Simulation summary

r2SCAN+rVV10 gives Rb5Au3S4 (space group C2) a density of 4.54 g/cm3, an energy relative to the most stable decomposition products of 55 meV per atom and a cohesive energy (E_coh) of 3.24 eV atom⁻¹.
r2SCAN+rVV10 predicts that V2SeS (space group P-6m2) has a density of 5.25 g/cm3, an energy relative to the most stable decomposition products of 18 meV per atom and a cohesive energy (E_coh) of 5.09 eV atom⁻¹.
r²SCAN predicts that AlVNb2 (space group P42/mmc, #131) (spin polarization neglected) has a density of 6.73 g/cm3, a cohesive energy (E_coh) of 5.43 eV atom⁻¹ and a DOS at E_F of 1.552 per eV per atom.
r²SCAN predicts that K2MoO4 (space group Fd-3m) has a density of 3.24 g/cm3, an energy relative to the most stable decomposition products of 40 meV per atom and a cohesive energy (E_coh) of 4.91 eV atom⁻¹. Experiment gives K2MoO4 (monoclinic, C2/m) a density of 3.105 g/cm³ (X-ray powder diffraction).
r²SCAN predicts that BiAcRa2O6 (space group C2/m, #12) has a density of 8.95 g/cm3, an energy relative to the most stable decomposition products of -76 meV per atom and a cohesive energy (E_coh) of 5.08 eV atom⁻¹.
r2SCAN+rVV10 gives PdRb2C2 (space group Pbcn, #60) a density of 3.86 g/cm3 and a cohesive energy (E_coh) of 4.32 eV atom⁻¹.
r²SCAN gives Sn4AlCu3Rh8 (space group Pm-3m, #221) a density of 10.72 g/cm3, an energy relative to the most stable decomposition products of 12 meV per atom, a cohesive energy (E_coh) of 4.93 eV atom⁻¹ and a DOS at E_F of 0.21 per eV per atom.
r²SCAN gives MnK4OF4 (space group P21/m, #11) a density of 2.88 g/cm3, an energy relative to the most stable decomposition products of 40 meV per atom and a cohesive energy (E_coh) of 3.98 eV atom⁻¹.
r²SCAN gives Ir3Ca7 (space group Im-3m, #229) a density of 5.35 g/cm3, a cohesive energy (E_coh) of 3.88 eV atom⁻¹ and a DOS at E_F of 0.56 per eV per atom.
r2SCAN+U+rVV10 predicts that ScMnO3 (space group P21/c, #14) has a density of 4.72 g/cm3. Experimentally, ScMnO3 (hexagonal, LuMnO3 type, P63cm) has a density of 4.48 g/cm³ (X-ray).
r²SCAN gives BiLaSe (space group P4/nmm, #129) a density of 7.93 g/cm3, an energy relative to the most stable decomposition products of -61 meV per atom, a cohesive energy (E_coh) of 4.57 eV atom⁻¹ and a DOS at E_F of 0.08 per eV per atom.
r²SCAN gives Sr3MnN3 (space group P63/m) a density of 4.49 g/cm3, an energy relative to the most stable decomposition products of -27 meV per atom, a cohesive energy (E_coh) of 4.17 eV atom⁻¹ and a DOS at E_F of 0.46 per eV per atom.
r²SCAN predicts that Cd7Rh4Ti5 (space group P4/mmm, #123) has a density of 8.42 g/cm3, an energy relative to the most stable decomposition products of 40 meV per atom, a cohesive energy (E_coh) of 3.68 eV atom⁻¹ and a DOS at E_F of 0.52 per eV per atom.
r²SCAN predicts that ScAgSn (space group F-43m) (no spin) has a density of 6.63 g/cm3, a cohesive energy (E_coh) of 3.86 eV atom⁻¹ and a DOS at E_F of 0.124 per eV per atom.
r²SCAN predicts that WRuB (space group Pnma) (no spin) has a density of 13.99 g/cm3, a cohesive energy (E_coh) of 7.04 eV atom⁻¹ and a DOS at E_F of 0.34 per eV per atom.
GGA-PBEsol gives ZnPbSe2 (space group P-4m2, #115) a density of 6.047 g/cm3, an average nearest-neighbor distance ⟨d_NN⟩ of 2.588 Å, a lattice parameter along the a axis of 4.223 Å, a unit cell dimension c of 6.630 Å and an average nearest-neighbor distance at the 4-coordinate Pb site of 2.921 Å.
r²SCAN predicts that NbLiTe2 (space group P21/m, #11) has a density of 6.40 g/cm3, a cohesive energy (E_coh) of 3.91 eV atom⁻¹ and a DOS at E_F of 0.286 per eV per atom.
r2SCAN+U predicts that Li3Co2RuO6 (space group C2/m) has a density of 5.03 g/cm3 and an energy relative to the most stable decomposition products of 4 meV per atom.
r²SCAN predicts that Li5H (space group R-3m) has a density of 0.61 g/cm3, an energy relative to the most stable decomposition products of 37 meV per atom, a cohesive energy (E_coh) of 1.82 eV atom⁻¹ and a DOS at E_F of 0.31 per eV per atom.
r²SCAN gives PrAgS2 (space group P-421m) a density of 5.32 g/cm3 and an energy relative to the most stable decomposition products of 30 meV per atom.
r2SCAN+U gives CoThV2O8 (space group I-4m2) a density of 5.40 g/cm3 and an energy relative to the most stable decomposition products of 56 meV per atom.
r²SCAN predicts that antifluorite dicalcium germanide has a density of 2.75 g/cm3, an energy relative to the most stable decomposition products of -75 meV per atom and a cohesive energy (E_coh) of 3.41 eV atom⁻¹.
r²SCAN gives W6TaGe (space group P4/mmm, #123) (spin polarization neglected) a density of 17.65 g/cm3, a cohesive energy (E_coh) of 7.34 eV atom⁻¹ and a DOS at E_F of 0.47 per eV per atom.
r²SCAN gives LiRuO2F2 (space group P-421m) a density of 4.66 g/cm3, an energy relative to the most stable decomposition products of 10 meV per atom and a cohesive energy (E_coh) of 4.51 eV atom⁻¹.
r2SCAN+D4 predicts that aluminum orthophosphate (space group C2221, #20) has a density of 2.43 g/cm3 and an energy relative to the most stable decomposition products of 15 meV per atom. In experiments on AlPO4 (C2221), the density is 2.28 g/cm³ (orthorhombic (pseudotetragonal), calculated from X-ray cell).
r²SCAN predicts that thallium indium diselenide (space group P63/mmc, #194) has a density of 7.28 g/cm3, an energy relative to the most stable decomposition products of 26 meV per atom and a cohesive energy (E_coh) of 3.03 eV atom⁻¹. When TlInSe2 (tetragonal, I4/mcm) is measured, the density is 7.18 g/cm³ (single crystal, 293 K).
r²SCAN predicts that CrVF6 (space group R-3) has a density of 3.77 g/cm3 and a cohesive energy (E_coh) of 4.87 eV atom⁻¹.
r²SCAN predicts that As (space group P2/m) has a density of 4.82 g/cm3, a cohesive energy (E_coh) of 2.85 eV atom⁻¹ and a DOS at E_F of 0.064 per eV per atom. As measured, As (R-3m) has a cohesive energy of 72.3 kcal/mol. As measured, As (grey, R-3m) has a density of 5.73 g/cm³ (293 K).
r2SCAN+rVV10 gives Tl5S2I (space group I4/mcm, #140) a density of 8.25 g/cm3, an energy relative to the most stable decomposition products of 18 meV per atom and a cohesive energy (E_coh) of 2.90 eV atom⁻¹.
r²SCAN predicts that TaRb3O4 (space group Pmmn, #59) has a density of 4.65 g/cm3, an energy relative to the most stable decomposition products of 9 meV per atom and a cohesive energy (E_coh) of 5.10 eV atom⁻¹.
r²SCAN predicts that WTa2B2 (space group P4/mbm, #127) has a density of 15.50 g/cm3, a cohesive energy (E_coh) of 7.98 eV atom⁻¹ and a DOS at E_F of 0.19 per eV per atom.
r²SCAN predicts that Rh2LaB2C (space group I4/mmm, #139) has a density of 8.08 g/cm3, an energy relative to the most stable decomposition products of -19 meV per atom, a cohesive energy (E_coh) of 6.47 eV atom⁻¹ and a DOS at E_F of 0.33 per eV per atom.